Calculated properties

formula	symmetry	functional	volume of the unit cell [Å³]	number of atoms in the cell
Ba₃CeTe₇	Imm2, orthorhombic	r2SCAN+rVV10	832.5	22